DFT results

r²SCAN run on NaMgZn2GaO5 [P21] finished: volume per atom = 12.2 Å3/atom
r²SCAN run on CrPd5Au2 [I4/mmm] finished: plasma frequency = 5.31 eV, RMS Fermi velocity = 4.43 ×10⁵ m/s, ρ·λ = 9.54 ×10⁻¹⁶ Ω m², plasma frequency along the direction where it is lowest = 5.11 eV, Drude plasma energy (maximum over directions) = 5.40 eV, resistivity × MFP along the best axis = 9.05 ×10⁻¹⁶ Ω m²
r²SCAN run on La3Pd2Al4 [C2/m] finished: occupation n_5d per La atom = 2.2, mean energy of the filled lanthanum 5d states measured from the Fermi level = -1.85 eV, occupation n_4f per La atom = 0.1, mean energy of the filled lanthanum 4f states measured from the Fermi level = -1.42 eV, occupation n_4d per Pd atom = 9.3, mean energy of the filled palladium 4d states measured from the Fermi level = -3.62 eV
r2SCAN+D3(BJ)-ATM+SOC run on LaPt2Au [P4/mmm] finished: theoretical electronic band gap = 0.00 eV
r2SCAN+rVV10 run on AgAlSiSe4 [I-4], at 600 K finished: lattice thermal conductivity along the a axis within a single 100 nm grain = 0.81 W/(m K), phonon thermal conductivity in the b direction inside one 100 nm grain = 0.81 W/(m K), phonon thermal conductivity in the c direction inside one 100 nm grain = 0.79 W/(m K)
r²SCAN run on RbCr5S8 [C2/m] finished: electron effective mass m_n* (density of states) = 2.6 m0, effective density of states in the conduction band at room temperature = 1e+20 cm^-3, E(next same-spin CB) − E(lowest CB) = 0.09 eV, m_h* = 1.7 m0, m_h* (DOS) = 3.8 m0, valence band effective density of states N_v at room temperature = 1.9e+20 cm^-3
r²SCAN run on Cu2ZnO4 [I41/a] finished: E_hull = 79 meV atom⁻¹, cohesive energy E_c = 3.80 eV/atom, ρ_calc = 5.97 g/cm3
r2SCAN+rVV10 run on Rb3ScU2S6 [C2/m] finished: occupation n_4p per Rb atom = 6.0, mean energy of the filled rubidium 4p states measured from the Fermi level = -12.59 eV, occupation n_3d per Sc atom = 1.6, occupation n_6d per U atom = 2.1, occupation n_5f per U atom = 3.1, mean energy of the filled uranium 5f states measured from the Fermi level = -0.55 eV
r2SCAN with HSE06 band edges run on NaErS2 [R-3m], nitrogen replacing sulfur (N_S) (remark: 4f levels left out) finished: acceptor level (0/1-) above E_v = 0.86 eV, acceptor level (0/1-) below E_c = 2.39 eV
r2SCAN with HSE06 band edges run on stibiocolumbite (NbSbO4), interstitial antimony (Sb_i), in the growth that favours it most (remark: further charges may be stable) finished: E_form at the VBM (q = +5) = -6.69 eV, E_form at the VBM (q = +4) = -4.93 eV, E_form at the VBM (q = +3) = -3.90 eV, E_form at the VBM (q = +2) = -0.56 eV, E_form at the VBM (q = +1) = 2.07 eV
PET-MAD-S 1.6 (machine-learned potential) run on Y3AuAl3Ge2 [P-62m] finished: minimum optical phonon frequency ω_min at the Γ point (imaginary modes negative) = 74.34 cm-1
r2SCAN+rVV10 run on tetragonal Ag2HgI4 finished: shear modulus of elasticity = 5.4 GPa, Young's modulus = 14.9 GPa, Poisson ratio = 0.37, ρ_calc = 6.03 g/cm3, B = 19.7 GPa, universal elastic anisotropy index = 1.5 [expt.: density 6.1 g/cm³ (tetragonal)]
HSE06 + spin-orbit coupling run on RbYTe2 [P63/mmc], holes finished: thermoelectric power (TEP) at room temperature with doping of 1e+18 per cubic centimetre = 459 μV/K, thermoelectric power (TEP) at room temperature with doping of 1e+19 per cubic centimetre = 263 μV/K, thermoelectric power (TEP) at room temperature with doping of 1e+20 per cubic centimetre = 82 μV/K, thermoelectric power (TEP) at room temperature with doping of 1e+21 per cubic centimetre = 26 μV/K
r²SCAN run on TaNb2Be2 [P4/mbm] finished: E_surf for the lowest-energy termination of the most easily formed face = 2.36 J m-2, electron work function for the energetically most favorable surface orientation and termination = 4.37 eV
optB88-vdW run on Ta5S2 [I4/mmm] finished: formation energy per atom = -0.54 eV/atom
r²SCAN run on Ca3Ag3P [Cmcm] finished: resistivity–mean free path product along the worst axis = 174 ×10⁻¹⁶ Ω m²
HSE06 run on ordered Cs0.5Rb0.5CdP [P4mm] finished: minimum optical phonon frequency ω_min at the Γ point (imaginary modes negative) = 59.71 cm-1
r²SCAN run on Nb3RuIr2 [Cmmm] finished: interband contribution to ε_2 at 3 eV = 25, interband contribution to ε_2 at 5 eV = 15
r²SCAN run on rock-salt HfB finished: ρ_calc = 11.19 g/cm3, cohesive energy E_c = 6.75 eV/atom, density of states at the Fermi energy = 0.509 per eV per atom [expt.: density 12.8 g/cm³ (cubic B1, theoretical, from lattice)]
OFR2 run on V5Mo [C2/m] finished: theoretical electronic band gap = 0.00 eV
r2SCAN+rVV10 run on GeSeS [Pmm2], at 300 K finished: phonon thermal conductivity along the a axis = 30 W/(m K), κ_ph ∥ b = 22 W/(m K), phonon thermal conductivity parallel to c = 1.1 W/(m K)
DD-RSH-CAM run on orthorhombic LaGaO3 [Pnma], oxygen vacancy (V_O), site 8d at 0.23 0.54 0.73 (remark: further charges may be stable) finished: double donor level (2+/1+) above E_v = 3.94 eV, double donor level (2+/1+) below E_c = 2.53 eV, donor level (1+/0) above E_v = 4.17 eV, donor level (1+/0) below E_c = 2.31 eV, transition level (0/2-) above E_v = 6.01 eV, transition level (0/2-) below E_c = 0.46 eV
r²SCAN run on ordered Hf0.5Ti0.5TaGe [I4mm] finished: mean density of states in a window of roughly ±0.4 eV centred on E_F = 0.494 states/eV per atom
r²SCAN run on AgCu2GeS4 [I-42m] finished: resistivity–mean free path product along the worst axis = 25.2 ×10⁻¹⁶ Ω m²
r²SCAN run on LaBiRu2O7 [Imma] finished: Pugh's ductility index (B/G) = 2.31, longitudinal wave speed c_L = 6.20 km s⁻¹, transverse sound velocity = 3.25 km s⁻¹, mean sound velocity v_m = 3.63 km s⁻¹, T_D = 462 K, minimum lattice thermal conductivity κ_min = 1.3 W/(m K)
r²SCAN run on LaTcNiSi2 [I-4m2] finished: resistivity–mean free path product along the worst axis = 18.9 ×10⁻¹⁶ Ω m²
r²SCAN run on Zr8Co2C [C2/m] finished: DOS(E_F) = 0.93 per eV per atom
MACE-MPA-0 (machine-learned potential) run on Rb3OsO4 [I4/mmm] (remark: without LO-TO splitting) finished: highest Γ-point phonon frequency = 748 cm-1
r²SCAN run on Ba2CaZn6 [P6/mmm] finished: formation energy per atom = -0.21 eV/atom
HSE06 run on CaSn2S5 [Pmmn] finished: theoretical E_g (monolayer) = 2.38 eV
PBEsol run on ordered GaP0.8Sb0.2 [R3m], at 4.5 GPa finished: minimum optical phonon frequency ω_min at the Γ point (imaginary modes negative) = 35.76 cm-1
r2SCAN+rVV10 shifted to the HSE06 gap run on Tl3Bi2NpSe6 [C2/m] finished: theoretical absorption onset relative to the band gap = 0.45 eV, photon energy hν at the 10 per micron onset of direct absorption = 2.26 eV, absorption coefficient at 589 nm from direct transitions = 6.4 per μm, maximum theoretical PV efficiency for a 0.5-micrometer-thick absorber (direct absorption only) = 21.1 %